Simulation summary

With PET-MAD-S 1.6 (machine-learned potential), we obtain for Ti2Mo5 in R-3m a heat of formation of -0.2 eV per atom.
Calculations on KYHfTiO6 in F-43m, #216 with DFT-LDA yield a heat of formation of -3.4 eV per atom.
With DFT-LDA, we obtain for SbInO3 in R3c, #161 (remark: doubtful: it includes the strain energy of another functional's geometry) a heat of formation of -1.7 eV per atom.
With r2SCAN meta-GGA, we obtain for La2NS in R-3m, #166 a heat of formation of -2.0 eV per atom.